According to r2SCAN, cubic Tm<sub>4</sub>Rh<sub>7</sub>Ge<sub>6</sub> (Im-3m) has an energy of formation of -1.04 eV per atom.
According to PBEsol, orthorhombic Zr<sub>2</sub>TiPd<sub>2</sub>In<sub>3</sub> (Amm2) has an energy of formation of -0.50 eV per atom.
At the r2SCAN level, tetragonal ZrPd<sub>5</sub>Sn (P4/mmm) shows an energy of formation of -0.68 eV per atom.
According to r2SCAN, monoclinic Zr<sub>2</sub>Nb<sub>4</sub>In<sub>3</sub>C<sub>3</sub> (C2/c) has an energy of formation of -0.64 eV per atom.
At the r2SCAN+rVV10 level, monoclinic Li<sub>2</sub>CePaTe<sub>4</sub> (P2/m) shows an energy of formation of -1.25 eV per atom.
According to r2SCAN, In3CrZr3S8 (P21/m) has an energy of formation of -1.23 eV per atom.
At the vdW-DF2 level, orthorhombic BaAgZn<sub>2</sub>Ga (Imm2) shows an energy of formation of -0.36 eV per atom.
At the r2SCAN level, trigonal La<sub>2</sub>PtAl<sub>6</sub> (P-3m1) shows an energy of formation of -0.62 eV per atom.
At the r2SCAN+rVV10 level, hexagonal CaIrB (P-6m2) shows an energy of formation of -0.59 eV per atom.
At the SevenNet-0 (machine-learned potential) level, cubic Fe<sub>7</sub>Mn (Im-3m) shows an energy of formation of 0.02 eV per atom.
At the r2SCAN level, tetragonal ZrTiNi<sub>2</sub>Cu<sub>2</sub>Al<sub>2</sub> (P-4m2) shows an energy of formation of -0.50 eV per atom.
According to r2SCAN, tetragonal Sc<sub>2</sub>RuZn<sub>4</sub> (P4/nmm) has an energy of formation of -0.44 eV per atom.